Simulation summary

1. OsSn in P213, temperature: 300: DFT (PBEsol) maximum directional κ_lat at room temperature from the phonon BTE with PBEsol force constants 2.49 W m-1 K-1, average lattice thermal conductivity of the isotopically pure crystal at room temperature (BTE, PBEsol) 2.51 W m-1 K-1, 4ph share of the total scattering rate of heat-carrying phonons in a PBEsol phonon BTE calculation at room temperature 4.4 %, PBEsol BTE phonon MFP at 50% thermal conductivity accumulation at room temperature 13.9 nm, κ_lat (a axis, 300 K, PBEsol BTE) 2.49 W m-1 K-1, lattice thermal conductivity along the b axis at room temperature from the Boltzmann transport equation with PBEsol 2.49 W m-1 K-1